{"compound": "GeAs4Se8", "space_group": "F-43m", "system": "negative charge carriers (e⁻)", "method": "r²SCAN with spin–orbit coupling", "remark": "The undoped crystal's own electrons and holes change the coefficient by 10 μV/K or more up to 10¹⁸ per cm³ at 600 K and up to 10¹⁹ at 900 K, and the second set's often at heavier doping and lower temperature too. Those values hang on the gap, and on giving electrons and holes the same relaxation time. r2SCAN usually makes a gap too narrow. HSE06 gives these bands a gap of 0.85 eV", "thermoelectric power (TEP) at 600 K with doping of 1e+18 per cubic centimetre [uV/K]": -433, "thermoelectric power (TEP) at 600 K with doping of 1e+19 per cubic centimetre [uV/K]": -315, "thermoelectric power (TEP) at 600 K with doping of 1e+20 per cubic centimetre [uV/K]": -146, "thermoelectric power (TEP) at 600 K with doping of 1e+21 per cubic centimetre [uV/K]": -38}
{"compound": "CsAu(NH3)", "space_group": "C2/c", "system": "negative charge carriers (e⁻)", "method": "r²SCAN with spin–orbit coupling", "remark": "The undoped crystal's own electrons and holes change the coefficient by 10 μV/K or more up to 10¹⁸ per cm³ at 900 K, and the second set's often at heavier doping and lower temperature too. Those values hang on the gap, and on giving electrons and holes the same relaxation time. r2SCAN usually makes a gap too narrow. HSE06 gives these bands a gap of 1.08 eV", "thermoelectric power (TEP) at 600 K with doping of 1e+18 per cubic centimetre [uV/K]": -625, "thermoelectric power (TEP) at 600 K with doping of 1e+19 per cubic centimetre [uV/K]": -428, "thermoelectric power (TEP) at 600 K with doping of 1e+20 per cubic centimetre [uV/K]": -235, "thermoelectric power (TEP) at 600 K with doping of 1e+21 per cubic centimetre [uV/K]": -72}
{"compound": "LaTa3O9", "space_group": "C2/m", "system": "p-type carriers", "method": "r²SCAN with spin–orbit coupling", "thermoelectric power (TEP) at 600 K with doping of 1e+18 per cubic centimetre [uV/K]": 768, "thermoelectric power (TEP) at 600 K with doping of 1e+19 per cubic centimetre [uV/K]": 569, "thermoelectric power (TEP) at 600 K with doping of 1e+20 per cubic centimetre [uV/K]": 371, "thermoelectric power (TEP) at 600 K with doping of 1e+21 per cubic centimetre [uV/K]": 173}
{"compound": "Sc2AlF9", "space_group": "P-3m1", "system": "p-type carriers", "method": "HSE06 with spin–orbit coupling", "thermoelectric power (TEP) at 600 K with doping of 1e+18 per cubic centimetre [uV/K]": 860, "thermoelectric power (TEP) at 600 K with doping of 1e+19 per cubic centimetre [uV/K]": 662, "thermoelectric power (TEP) at 600 K with doping of 1e+20 per cubic centimetre [uV/K]": 463, "thermoelectric power (TEP) at 600 K with doping of 1e+21 per cubic centimetre [uV/K]": 264}
{"compound": "Ta3Ga2", "space_group": "P4/mbm", "system": "negative charge carriers (e⁻)", "method": "r²SCAN with spin–orbit coupling", "remark": "The undoped crystal's own electrons and holes change the coefficient by 10 μV/K or more up to 10²¹ per cm³ at 300 K, up to 10²¹ at 600 K and up to 10²¹ at 900 K, and the second set's often at heavier doping and lower temperature too. Those values, of which some even have their sign reversed, hang on the overlap, and on giving electrons and holes the same relaxation time. HSE06 gives these bands no gap", "thermoelectric power (TEP) at 600 K with doping of 1e+18 per cubic centimetre [uV/K]": 17, "thermoelectric power (TEP) at 600 K with doping of 1e+19 per cubic centimetre [uV/K]": 17, "thermoelectric power (TEP) at 600 K with doping of 1e+20 per cubic centimetre [uV/K]": 17, "thermoelectric power (TEP) at 600 K with doping of 1e+21 per cubic centimetre [uV/K]": 19}
{"compound": "La3InO6", "space_group": "Cmc2_1", "system": "p-type carriers", "method": "r²SCAN with spin–orbit coupling", "thermoelectric power (TEP) at 600 K with doping of 1e+18 per cubic centimetre [uV/K]": 783, "thermoelectric power (TEP) at 600 K with doping of 1e+19 per cubic centimetre [uV/K]": 585, "thermoelectric power (TEP) at 600 K with doping of 1e+20 per cubic centimetre [uV/K]": 387, "thermoelectric power (TEP) at 600 K with doping of 1e+21 per cubic centimetre [uV/K]": 194}
{"compound": "AgBiF4", "space_group": "P4/mmm", "system": "negative charge carriers (e⁻)", "method": "r²SCAN with spin–orbit coupling", "thermoelectric power (TEP) at 600 K with doping of 1e+18 per cubic centimetre [uV/K]": -514, "thermoelectric power (TEP) at 600 K with doping of 1e+19 per cubic centimetre [uV/K]": -318, "thermoelectric power (TEP) at 600 K with doping of 1e+20 per cubic centimetre [uV/K]": -140}
{"compound": "SrSnSiS4", "space_group": "P2_1/m", "system": "negative charge carriers (e⁻)", "method": "r²SCAN with spin–orbit coupling", "thermoelectric power (TEP) at 600 K with doping of 1e+18 per cubic centimetre [uV/K]": -647, "thermoelectric power (TEP) at 600 K with doping of 1e+19 per cubic centimetre [uV/K]": -448, "thermoelectric power (TEP) at 600 K with doping of 1e+20 per cubic centimetre [uV/K]": -250, "thermoelectric power (TEP) at 600 K with doping of 1e+21 per cubic centimetre [uV/K]": -60}